compound	space group	functional	result
Rh31Sn	Pm-3m	r2SCAN meta-GGA	unit-cell volume (Z = 1) 444.8 Å³
CoNi<sub>2</sub>Pt<sub>2</sub>Si<sub>4</sub>	P3m1, no. 156	DFT (PBEsol)	unit-cell volume (Z = 1) 123.6 Å³; volume per atom 13.74 Å³
AsPZr<sub>3</sub>	Cmcm, no. 63	PET-OMat-S (machine-learned potential)	unit-cell volume 406.8 Å³; number of atoms in the cell 20; volume per atom 20.34 Å³
Sr3Fe2(SeO3)6	R-3c	r²SCAN+U	unit-cell volume (hexagonal axes) 2655 Å³; number of atoms in the cell 174; volume per atom 15.26 Å³